Computed values

* antifluorite Na2S, Na(i) center: DD-RSH-CAM (+/0) donor level above the valence band 4.83 eV, (+/0) donor level below the conduction band 0.11 eV
* rutile SnO2 (P42/mnm), N on O's site next to a vacancy of O: PBE0 (2+/+) double donor level above the valence band 1.77 eV
* CaSc2S4 (No. 62), F(S) center, Wyck. 4c, x/a = 0.47, y/b = 0.25, z/c = 0.28: r2SCAN with HSE06 band edges (+/0) donor level above the valence band 2.24 eV, (+/0) donor level below the conduction band 0.02 eV
* bridgmanite (MgSiO3) (No. 62), V(O) center, Wyckoff position 8d at (0.2, 0.55, 0.7): r2SCAN with HSE06 band edges (-/2-) double acceptor level above the valence band 7.16 eV, (-/2-) double acceptor level below the conduction band 0.78 eV
* Cd4Al6MoO16 (I-43m), O vacancy, site 24g at 0.14 0.14 0.57: DD-RSH-CAM (remark: further charges may be stable) (2+/+) double donor level above the valence band 4.68 eV, (2+/+) double donor level below the conduction band 2.27 eV, (+/0) donor level above the valence band 4.88 eV, (+/0) donor level below the conduction band 2.07 eV
* ordered Cd0.5Zn0.5Se (No. 31), V(Se) center, Wyck. 2a, frac. coords. 0 0.1 0.61: DD-RSH-CAM (2+/0) transition level above the valence band 1.01 eV, (2+/0) transition level below the conduction band 1.39 eV
* Pb5O4(SO4) (P21/c), Tl on Pb's site, site 4e at 0.38 0.06 0.62: r2SCAN with HSE06 band edges (0/-) acceptor level above the valence band 1.05 eV, (0/-) acceptor level below the conduction band 2.40 eV
* CaGa2O4 (No. 14), Ca(i) center: r2SCAN with HSE06 band edges (remark: further charges may be stable) (2+/+) double donor level above the valence band 4.69 eV, (2+/+) double donor level below the conduction band 0.19 eV, (+/0) donor level above the valence band 4.83 eV, (+/0) donor level below the conduction band 0.05 eV
* ordered ZnSnAs1.5P0.5 (No. 5), Al(Zn) center: HSE06 hybrid DFT (+/0) donor level above the valence band 0.97 eV, (+/0) donor level below the conduction band 0.00 eV
* BaAl4O7 (No. 31), O(i) center: DD-RSH-CAM (+/0) donor level above the valence band 2.37 eV, (+/0) donor level below the conduction band 6.01 eV, (0/2-) transition level above the valence band 4.26 eV, (0/2-) transition level below the conduction band 4.12 eV
* Y3CuGeS7 (No. 173), Mg(Y) center: r2SCAN with HSE06 band edges (remark: further charges may be stable) (0/-) acceptor level above the valence band 0.63 eV, (0/-) acceptor level below the conduction band 2.23 eV
* HfS2 (No. 166), Nb(Hf) center: r2SCAN+rVV10 with HSE06 band edges (+/0) donor level above the valence band 1.06 eV, (+/0) donor level below the conduction band 0.72 eV
* InGaS3 (No. 36), V(S) center, Wyck. 4a, frac. coords. 0 0.06 0.71: r2SCAN+rVV10 with HSE06 band edges (remark: further charges may be stable) (2+/0) transition level above the valence band 1.57 eV, (2+/0) transition level below the conduction band 1.20 eV, (0/-) acceptor level above the valence band 2.47 eV, (0/-) acceptor level below the conduction band 0.30 eV, (-/2-) double acceptor level above the valence band 2.54 eV, (-/2-) double acceptor level below the conduction band 0.23 eV
* La2W2O9 (No. 2), V(W) center, 2i site at (0.22, 0.94, 0.27): r2SCAN with HSE06 band edges (+/-) transition level above the valence band 1.80 eV, (+/-) transition level below the conduction band 2.69 eV, (-/2-) double acceptor level above the valence band 2.24 eV, (-/2-) double acceptor level below the conduction band 2.25 eV, (2-/3-) triple acceptor level above the valence band 2.60 eV, (2-/3-) triple acceptor level below the conduction band 1.89 eV
* brannerite-type MgV2O6 (C2/m), interstitial H: r2SCAN with HSE06 band edges (+/0) donor level above the valence band 2.69 eV, (+/0) donor level below the conduction band 1.47 eV
* tetragonal DyNbO4, V(Dy) center: r2SCAN with HSE06 band edges (remark: further charges may be stable; 4f levels left out) (3+/2+) triple donor level above the valence band 0.42 eV, (3+/2+) triple donor level below the conduction band 5.04 eV, (2+/+) double donor level above the valence band 1.08 eV, (2+/+) double donor level below the conduction band 4.38 eV, (+/-) transition level above the valence band 1.19 eV, (+/-) transition level below the conduction band 4.27 eV
* ZnTe (No. 216), (P(Te) + H(i)) complex: HSE06 hybrid DFT (0/2-) transition level above the valence band 1.94 eV, (0/2-) transition level below the conduction band 0.30 eV
* LaNb7O12 (No. 14), H(i) center: DD-RSH-CAM (+/0) donor level above the valence band 1.18 eV, (+/0) donor level below the conduction band 0.04 eV
* Zr2Pt2GaBi (I-42d), Zr vacancy: r2SCAN with HSE06 band edges (2-/3-) triple acceptor level above the valence band 0.48 eV, (2-/3-) triple acceptor level below the conduction band 0.77 eV, (3-/4-) transition level above the valence band 0.86 eV, (3-/4-) transition level below the conduction band 0.39 eV
* Sr3ZnPtO6 (R-3c), Pt vacancy: HSE06 hybrid DFT (0/2-) transition level above the valence band 0.84 eV, (0/2-) transition level below the conduction band 3.55 eV, (2-/3-) triple acceptor level above the valence band 1.23 eV, (2-/3-) triple acceptor level below the conduction band 3.16 eV, (3-/4-) transition level above the valence band 1.43 eV, (3-/4-) transition level below the conduction band 2.96 eV
* Na2Te2O5 (C2/c), interstitial O: DD-RSH-CAM (remark: further charges may be stable) (0/2-) transition level above the valence band 3.63 eV, (0/2-) transition level below the conduction band 1.77 eV
* ordered Cd0.2Zn0.8O (No. 119), Zn(i) center: HSE06 hybrid DFT (remark: further charges may be stable) (2+/+) double donor level above the valence band 1.80 eV, (2+/+) double donor level below the conduction band 0.09 eV, (+/0) donor level above the valence band 1.86 eV, (+/0) donor level below the conduction band 0.02 eV
* Cu2ZnGeSe2S2 (No. 31), N(Se) center: DD-RSH-CAM (0/-) acceptor level above the valence band 0.06 eV, (0/-) acceptor level below the conduction band 1.94 eV
* cubic Sc2O3 (Ia-3), N on O's site next to interstitial H: HSE06 hybrid DFT (3+/0) transition level above the valence band 1.36 eV, (3+/0) transition level below the conduction band 4.34 eV, (0/2-) transition level above the valence band 4.67 eV, (0/2-) transition level below the conduction band 1.03 eV
* Na14Cd2O9 (No. 147), Na(i) center: DD-RSH-CAM (+/0) donor level above the valence band 4.77 eV, (+/0) donor level below the conduction band 0.09 eV
* CuMg2AlSe4 (No. 121), Zn(Cu) center: HSE06 hybrid DFT (+/0) donor level above the valence band 2.67 eV, (+/0) donor level below the conduction band 0.04 eV
* Ga3AlP4 (P-43m), Si on Ga's site: r2SCAN with HSE06 band edges (remark: further charges may be stable) (+/0) donor level above the valence band 2.25 eV, (+/0) donor level below the conduction band 0.04 eV
* YWN3 (C2/c), Nb on W's site: HSE06 hybrid DFT (3+/2+) triple donor level above the valence band 1.04 eV, (3+/2+) triple donor level below the conduction band 2.34 eV, (2+/-) transition level above the valence band 1.05 eV, (2+/-) transition level below the conduction band 2.33 eV
* NiAs-type MgTe, Sb(Te) center: HSE06 hybrid DFT (remark: further charges may be stable) (3+/+) transition level above the valence band 0.01 eV, (3+/+) transition level below the conduction band 1.50 eV, (+/0) donor level above the valence band 0.20 eV, (+/0) donor level below the conduction band 1.31 eV, (0/-) acceptor level above the valence band 0.38 eV, (0/-) acceptor level below the conduction band 1.13 eV
* Zn2GaPN4 (No. 82), V(Ga) center: HSE06 hybrid DFT (0/-) acceptor level above the valence band 1.48 eV, (0/-) acceptor level below the conduction band 2.40 eV, (-/2-) double acceptor level above the valence band 1.51 eV, (-/2-) double acceptor level below the conduction band 2.37 eV, (2-/3-) triple acceptor level above the valence band 2.11 eV, (2-/3-) triple acceptor level below the conduction band 1.77 eV
* Cu2ScGaO4 (No. 164), Ga(Sc) center: r2SCAN with HSE06 band edges (+/0) donor level above the valence band 0.13 eV, (+/0) donor level below the conduction band 2.39 eV
* rutile TiO2 (No. 136), (Al(Ti) + H(i)) complex: HSE06 hybrid DFT (remark: sensitive to the host's soft mode) (+/0) donor level above the valence band 0.28 eV, (+/0) donor level below the conduction band 3.11 eV, (0/-) acceptor level above the valence band 3.15 eV, (0/-) acceptor level below the conduction band 0.24 eV